Simulation summary

* ReWO6 [#51]: r²SCAN volume of the unit cell (16 atoms) 214.5 Å³, volume per atom 13.40 Å³
* In4PBi2Sb [I-4]: r²SCAN unit cell volume 544.5 Å³, number of formula units Z 2
* Ir2MnHf [#123]: r²SCAN volume of the conventional unit cell (4 atoms) 62.32 Å³, volume per atom 15.58 Å³
* Ni2Ag3 [R-3m]: EAM (force field) conventional cell volume (hexagonal axes) 226.4 Å³, number of atoms in the cell 15
* cubic silicon pyrophosphate [#205]: r2SCAN+rVV10 volume of the conventional unit cell (Z = 4) 445.6 Å³
* Ni5TiGe [#107]: r²SCAN unit cell volume (Z = 8) 638.4 Å³, volume per atom 11.40 Å³
* NbReSi4 [C2/m]: PET-OMAD-S (machine-learned potential) unit cell volume 162.6 Å³, number of formula units Z 2, volume per atom 13.55 Å³
* LaCaNaF6 [#143]: WC unit cell volume (9 atoms) 117.9 Å³
* Ti3Gd2Rb2O10 [#139]: PBE+U cell volume V (34 atoms) 466.5 Å³
* TaNaN2 [#227]: r²SCAN cell volume V (Z = 16) 730.2 Å³
* Zn4HgS2Se3 [#8]: r²SCAN unit cell volume 454.0 Å³, number of atoms in the cell 20, volume per atom 22.70 Å³
* CuThAsO [#129]: r²SCAN unit cell volume (Z = 2) 133.0 Å³
* In3GaSb4 [R-3m]: GGA-PBEsol volume of the conventional unit cell (hexagonal axes) 632.6 Å³, number of atoms in the cell 24
* HfK2GeO5 [#129]: r²SCAN volume of the unit cell (18 atoms) 284.2 Å³, volume per atom 15.79 Å³
* Pd3PtGe2V2 [#6]: GGA-PBEsol cell volume V (Z = 1) 114.5 Å³, volume per atom 14.31 Å³
* TiHfRu4Si4 [#123]: r²SCAN unit cell volume 151.7 Å³, number of atoms in the cell 10